According to r²SCAN, SrNbSbO6 in P-31c has an ε_inf of 3.73, an ionic contribution to the dielectric constant of 10.6, a RI of 1.93, a birefringence magnitude of 0.299, a below-gap reflectance of 0.101 and an optical polarizability of 14.9 Å³ per formula unit.
At the r²SCAN level, RbCu₂TaSe₄ in Ama2 shows an ε_inf of 5.45.
According to HSE, VO₂ in P1 has an ε_inf of 7.02, a RI of 2.65, a birefringence magnitude of 0.119, a below-gap reflectance of 0.204 and an optical polarizability of 4.85 Å³ per formula unit. In the lab, VO2 (P21/c) shows an electronic permittivity of 9.7 and a refractive index of 2.76 (at 3400 nm).
According to r2SCAN and r2SCAN+rVV10, In₃SiF₇ in Cm (remark: has imaginary modes) has an ε_inf of 3.86, a RI of 1.96, a birefringence magnitude of 0.160, a below-gap reflectance of 0.106, an optical polarizability of 21.3 Å³ per formula unit and a highest longitudinal-optic (LO) polar mode frequency of 763 cm⁻¹.
At the HSE level, K₂NaTlF₆ in Fm3̄m shows an ε_inf of 2.04, a RI of 1.43, a birefringence magnitude of 0.000, a below-gap reflectance of 0.031 and an optical polarizability of 10.1 Å³ per formula unit.
At the HSE level, In₂Te₅ in I4/m shows an ε_inf of 12.0, a RI of 3.46, a birefringence magnitude of 0.596, a below-gap reflectance of 0.305 and an optical polarizability of 45.3 Å³ per formula unit.
According to r²SCAN, YGG (Y₃Ga₅O₁₂) (on the r2SCAN+D4 structure) has an ε_inf of 3.83. When Y3Ga5O12 (Ia-3d) is measured, the electronic permittivity is 3.72 (garnet).
According to r2SCAN+U and HSE06, NiTa₂Te₂O₁₀ in P1̄ has an ε_inf of 4.59, an ionic contribution to the dielectric constant of 17.3, a RI of 2.14, a birefringence magnitude of 0.197, a below-gap reflectance of 0.132 and an optical polarizability of 24.5 Å³ per formula unit.
At the r2SCAN+U and HSE06 level, CaMn(BO₃)₂ in R3̄ shows an ε_inf of 4.01, an ionic contribution to the dielectric constant of 5.83, a RI of 2.00, a birefringence magnitude of 0.310, a below-gap reflectance of 0.112 and an optical polarizability of 12.0 Å³ per formula unit.
According to HSE, Y₄CrOS₆ in Pmn2₁ has an ε_inf of 6.58, a RI of 2.57, a birefringence magnitude of 0.059, a below-gap reflectance of 0.193 and an optical polarizability of 36.2 Å³ per formula unit.
According to HSE, BiGaSnO₅ in C2/c has an ε_inf of 4.50, a RI of 2.12, a birefringence magnitude of 0.120, a below-gap reflectance of 0.129 and an optical polarizability of 13.7 Å³ per formula unit.
According to HSE06, on the structure from r2SCAN, LiGd₃W₃SiO₁₆ in P4̄ has an ε_inf of 3.79.